Formula, Symmetry, Method, Result
Bi7 Li3 S12, C2/m, r2SCAN, mean Bader basin volume (Li) 4.0 Å³; mean Bader basin volume (Bi) 22.4 Å³; mean Bader basin volume (S) 29.8 Å³
Sr2N, P-3m1, r²SCAN+rVV10, absorption of a small sphere in water (400 to 700 nm) 12 μm²/μm³; absorption of a small sphere in water (700 to 1350 nm) 15 μm²/μm³